vacancy-ordered double perovskite Cs2SnCl6; DFT-r2SCAN; volume of the conventional unit cell: 1144 Å³; number of formula units Z: 4
SiO2 in P6322; rigid-ion Morse (force field) (remark: doubtful); unit-cell volume: 204.1 Å³; number of atoms in the cell: 12; volume per atom: 17.01 Å³
Sc2Y in R-3m; PET-OMAD-S (machine-learned potential); conventional cell volume (hexagonal axes, 9 atoms): 233.2 Å³
LiGaCl4 in I-4; PET-MAD-S 1.6 (machine-learned potential); conventional cell volume (Z = 2): 322.5 Å³
Mg2Ga in P-62c; DFT-r2SCAN; unit cell volume: 354.4 Å³; number of formula units Z: 6; volume per atom: 19.69 Å³
TiNiCuAl in F-43m; DFT-PBEsol; unit cell volume: 204.1 Å³; number of atoms in the cell: 16
Ag5Ge in Amm2; DFT-r2SCAN; volume of the conventional unit cell (12 atoms): 208.8 Å³
CsUCuSe3 in Cmcm; DFT (LDA); unit cell volume (24 atoms): 641.7 Å³
Cs2ZnO2 in I4/mmm; DFT-r2SCAN; conventional cell volume (10 atoms): 268.8 Å³
In2AlGaN2Sb2 in Pm; DFT-HSE06; volume of the conventional unit cell: 177.3 Å³; number of atoms in the cell: 8; volume per atom: 22.16 Å³
Ta2Ni2Ga in Cmmm; DFT-r2SCAN; unit cell volume (10 atoms): 140.8 Å³
Nb4N3 in Fmmm; DFT-HSE06; volume of the unit cell: 326.5 Å³; number of atoms in the cell: 28
Mg8SeTe7 in Fmm2; DFT-PBEsol; unit cell volume (64 atoms): 2069 Å³
Ba2CuH6 in I4/mmm; MACE-MPA-0 (machine-learned potential); conventional cell volume: 246.5 Å³; number of atoms in the cell: 18
ThRu2Ge2 in I4/mmm; PET-OMat-S (machine-learned potential); cell volume: 185.0 Å³; number of atoms in the cell: 10
WMoS4 in Pnma; rev-vdW-DF2; volume of the unit cell: 431.3 Å³; number of formula units Z: 4
Al5In3N4P4 in Cm; DFT-PBE; volume of the conventional unit cell: 541.0 Å³; number of atoms in the cell: 32; volume per atom: 16.90 Å³
La4Se7S in P1; DFT-r2SCAN; unit-cell volume: 311.4 Å³; number of formula units Z: 1
ScVO4 in Cmcm; r2SCAN+U; unit cell volume (Z = 4): 312.5 Å³
EuIr3P in P4/nmm; DFT-r2SCAN; unit cell volume (Z = 2): 170.0 Å³; volume per atom: 17.00 Å³
CsWO3(OH) in P2_1; DFT-r2SCAN; unit cell volume: 218.1 Å³; number of atoms in the cell: 14
MgGa2 in Fd-3m; MS-B86bl; volume of the unit cell: 462.6 Å³; number of formula units Z: 8
ZrTi3C4 in Cmmm; DFT-r2SCAN; unit cell volume: 174.4 Å³; number of atoms in the cell: 16; volume per atom: 10.90 Å³
SrCaY4Ag4Au2 in Imm2; MACE-MPA-0 (machine-learned potential); unit cell volume: 603.6 Å³; number of formula units Z: 2
C13H21NO3 in P2_1; r2SCAN+rVV10; volume of the unit cell (76 atoms): 621.7 Å³
Cu3Ge4Te2I7 in P3m1; HSE06+D3; cell volume V (16 atoms): 458.7 Å³
Nb2WVSe8 in Cmmm; r2SCAN+rVV10; conventional cell volume: 538.2 Å³; number of atoms in the cell: 24
L12 Ag3Au in Pm-3m; EAM (force field); unit-cell volume (Z = 1): 67.24 Å³
LaIr3Si2 in Cccm; DFT-r2SCAN; conventional cell volume (Z = 4): 400.1 Å³
A15 Nb3Os; DFT-r2SCAN; volume of the conventional unit cell (Z = 2): 136.3 Å³; volume per atom: 17.04 Å³
TaMo2 in Fmmm; EAM (force field); unit-cell volume: 195.3 Å³; number of atoms in the cell: 12
WMoSe4 in Pmm2; r2SCAN+D4; cell volume V (6 atoms): 137.1 Å³